DFT results

N3S3F3 (space group R-3) by r²SCAN+rVV10 -> m*_DOS (electrons) 9.1 m₀, conduction-band effective DOS at room temperature 6.9e+20 per cm³, energy difference between the first and second conduction bands 0.00 eV, hole effective mass 6.9 m₀, mh* (DOS) 12 m₀, effective density of states in the valence band at room temperature 1.1e+21 per cm³
monoclinic Rb₃TbHo₂O₆ (space group C2/m) by r2SCAN -> m*_DOS (electrons) 1.3 m₀, conduction-band effective DOS at room temperature 3.7e+19 per cm³, energy difference between the first and second conduction bands 0.90 eV, hole effective mass 2.3 m₀, mh* (DOS) 6.7 m₀, effective density of states in the valence band at room temperature 4.4e+20 per cm³
rhombohedral Cs₃La₃HfS₈ (space group R3̄m) by r²SCAN+rVV10 -> m*_DOS (electrons) 0.66 m₀, conduction-band effective DOS at room temperature 1.3e+19 per cm³, energy difference between the first and second conduction bands 0.43 eV, hole effective mass 2.0 m₀, mh* (DOS) 4.4 m₀, effective density of states in the valence band at room temperature 2.3e+20 per cm³
LaY3Se6 (space group P21/m) by r²SCAN+rVV10 -> m*_DOS (electrons) 0.86 m₀, conduction-band effective DOS at room temperature 2e+19 per cm³, energy difference between the first and second conduction bands 0.50 eV, hole effective mass 0.56 m₀, mh* (DOS) 0.70 m₀, effective density of states in the valence band at room temperature 1.5e+19 per cm³